First-principles data

r2SCAN predicts that CoFe4V (space group P4/mmm) has a maximum on-site magnetic moment of 2.96 μB, a Js of 1.71 T and an unsigned degree of spin polarisation at EF of 22 %.
optB88-vdW gives Zn4CdSe2Te3 (space group R3m) a volume per atom of 28.8 Å3/atom.
r2SCAN predicts that TlNpO5C (space group P6_3/mmc) has a mn* parallel to the (001) plane of 33 mₑ.
r2SCAN predicts that AuPtSr2N (space group P4/mmm) has a width of the hyperbolic region of 0.42 eV and an average interband ε₂ between 800 and 2500 nm of 14.
r2SCAN+rVV10 predicts that 2H-MoSSe (space group P6_3mc) has a theoretical density of 6.005 g/cc, an average nearest-neighbour interatomic distance of 2.460 angstrom, a lattice parameter along the a axis of 3.259 angstrom, a unit-cell parameter c of 12.45 angstrom and an avg. NN distance at the Mo site (6 neighbors) of 2.484 angstrom.
r2SCAN predicts that OsCa3NaO6 (space group R-3c) has a volume per atom of 12.5 Å3/atom.
r2SCAN+rVV10 predicts that cubic LaRu2(110) on top of cubic ScPdSb(110) (remark: this method failed a lab check: work of separation) has a work of interfacial separation of 2.63 J/m^2.
HSE06 gives the W_In-Li_Zn complex in ZnGaInO4 (space group P2/m) (long-range-ordered alloy) a binding energy (Fermi energy at the conduction band edge, energy released on pairing) of 0.37 eV and a binding energy (neutral pair from neutral constituents, energy released on pairing) of 2.76 eV.
HSE06+D3 predicts that WNa3O4Cl (space group P4/nmm) has an E_form of -2.15 eV/atom.
r2SCAN with HSE06 band edges gives Ar_i in B-Ta2O5 (remark: further charges may be stable) a (3+/0) defect level above the top of the valence band of 1.61 eV and a (3+/0) defect level below the bottom of the conduction band of 3.09 eV.
r2SCAN gives Zr7N6H2 (space group R-3m) a compression modulus of 237 GPa.
r2SCAN gives BiSrNaO4(001) surface (space group P4_122) (same facet, different termination) (remark: may be polar) a surface energy γ of 0.73 J/m^2.
r2SCAN+D3(BJ)-ATM gives TiLiNaTeO6 (space group R3) an orientationally averaged electronic relative permittivity εr,∞ of 3.704, a n_avg (long-wavelength limit, mean over directions) of 1.924 and a refractive index difference ne − no of -0.356.
r2SCAN+rVV10 gives SnMgNaKSe4 (space group P422) an E_form of -1.10 eV/atom.
r2SCAN gives CuNa2As (space group Cmcm) (evaluated at temperature T = 300 K) a lattice thermal conductivity of 2.2 W m-1 K-1, a κL (isotopically pure) of 2.2 W m-1 K-1, a lattice thermal conductivity at a crystallite size of 100 nm of 1.8 W m-1 K-1, a lattice thermal diffusivity (D_lat) of 1.1 mm²/s, a constant-volume volumetric heat capacity ρc_v of 1.91 MJ/(m³ K) and a heat-capacity-weighted relative anharmonic linewidth (% of phonon frequency) of 2.6.
G0W0@r2SCAN predicts that WHfO4 (space group I4_1/amd) (start: r²SCAN) has a fundamental gap from single-shot GW on top of r²SCAN of 2.65 eV, a smallest same-spin direct gap from G0W0 on top of r²SCAN of 3.52 eV, a spin splitting of the conduction band edge (r2SCAN+G0W0) of 0.58 eV and a VBM spin splitting from G0W0 with an r2SCAN starting point of 2.34 eV.
r2SCAN+rVV10 shifted to the HSE06 gap predicts that RbGdMgTe3 (space group Cmcm) has a n(0) of 2.42, an optical dielectric constant of 5.87, a n at 589 nm of 2.66, a zero-frequency electronic birefringence Δn(0) of 0.133, an optical birefringence at 589 nm of 0.241 and a lowest photon energy with direct absorption coefficient α_dir ≥ 1 μm⁻¹ of 2.62 eV.
r2SCAN gives the Si_In-S_As complex in CuAu-I ordered GaInAs2 (long-range-ordered alloy) a minimum energy found with respect to the nearest pair for charge +2 and defect–defect distance 4.8 Å of -0.44 eV and a minimum energy found with respect to the nearest pair for charge +2 and defect–defect distance 4.91 Å of -0.47 eV.
r2SCAN predicts that ferroelectric KH2PO4 has a modulus of rigidity (G) of 16.7 GPa, an E-modulus of 41.9 GPa, a Poisson's ratio of 0.26, a theoretical density of 2.33 g/cc, a bulk modulus of 28.8 GPa and an elastic anisotropy index Aᵁ of 2.4. As measured, KH2PO4 (I-42d) has a Poisson's ratio of 0.23 (single crystal) and a density of 2.34 g/cm³ (single crystal). As measured, KH2PO4 (tetragonal, I-42d) has a bulk modulus of 26.7 GPa (single crystal, 293 K, Reuss value from single-crystal elastic constants).
r2SCAN with HSE06's shift predicts that S0.49Ge0.3Te0.21 glass (remark: a learned potential made the glass) has a refractive index n at λ = 1550 nm of 2.476.
MACE-MPA-0 (machine-learned potential) gives Ba2Lu2O5 (space group Ima2) a lowest optical-branch frequency at the BZ center (negative for an imaginary mode) of 66.10 1/cm.
r2SCAN gives Sr3Pd2Cu2Ge4 (space group Immm) a stiffness matrix element C11 of 124 GPa, a stiffness matrix element C12 of 36.2 GPa, a stiffness matrix element C13 of 58.3 GPa, a stiffness matrix element C22 of 99.8 GPa, a stiffness matrix element C23 of 50.4 GPa and a stiffness matrix element C33 of 130 GPa.
r2SCAN gives Pd5CuTi2 (space group I4/mmm) a near-Fermi-level density of states (DOS, window half-width ≈ 0.4 eV) of 0.781 states/eV per atom, a degree of spin polarisation around EF of 57.50 %, a maximum zone-centre vibrational frequency of the computational cell of 246.9 1/cm and a maximum spin magnetic moment on a single atom of 0.554 μB.
PET-OMAD-S (machine-learned potential) predicts that Al2B3N4Sb (space group Imm2) has a lowest optical-branch frequency at the BZ center (negative for an imaginary mode) of 56.81 1/cm.
HSE06 predicts that Ta3TiCr2Pt2 (space group I4mm) has a near-Fermi-level density of states (DOS, window half-width ≈ 0.2 eV) of 0.564 states/eV per atom.
r2SCAN predicts that Au6Ag2Pt (space group C2/m) has a ħω_p (intraband, unscreened) of 7.08 eV, a lowest principal unscreened plasma frequency of 6.73 eV, a LSPR quality factor −ε′/ε″ (λ = 633 nm) of 0.76, a solar energy absorption of an opaque layer of 28 %, a visible light transmission (VLT) through a 10 nm film of 36 % and a width of the hyperbolic region of 0.00 eV.
r2SCAN predicts that Ti5Ga3Al (space group P63/mcm) has a mean atoms-in-molecules (AIM) basin volume for Ti of 12.3 Å^3, a mean atoms-in-molecules (AIM) basin volume for Ga of 21.4 Å^3 and a mean atoms-in-molecules (AIM) basin volume for Al of 17.6 Å^3.
r2SCAN predicts that Ni2HoGe2 (space group I4/mmm) (remark: not the ground state; doubtful: the cell isn't fully relaxed) has a volume per atom of 16.0 Å3/atom.
r2SCAN with HSE06 band edges gives V_Al in AlGeP (space group P3m1) (crystallographic site 1a located at 0, 0, 0) (remark: further charges may be stable) a zero-phonon line for hole capture in charge state -1 of 0.74 eV, a lattice relaxation energy for hole capture by the -1 charge state of 0.24 eV, a mean phonon energy Eph for capture of a hole by the -1 charge state of 21 meV, a lower-bound estimate of the Huang–Rhys parameter S for hole trapping in charge state -1 of 11.7, a classical energy barrier for hole capture by multiphonon emission at charge -1 of 0.25 eV and an Eem (radiative h⁺ capture, initial charge -1) of 0.49 eV.
r2SCAN+rVV10 gives MnNiSe2 (space group P-4m2) a net magnetic moment of the monolayer of 3 μB per formula unit, a layer thickness d (between outermost atomic centres) of 2.75 angstrom, a layer strain upon isolation from the bulk of -0.2 %, an interlayer d-spacing of the bulk of 5.22 angstrom and a shortest interatomic distance between layers of 3.76 angstrom.
r2SCAN+U predicts that RaCo2As2O8 (space group R-3) has a magnetization M of 0.46 μ_B/atom.
HSE06 predicts that ZrPaSrNaO6 (space group R3) has a theoretical minimum direct energy gap of 5.49 eV and a theoretical band-gap energy (incl. SOC) of 5.16 eV.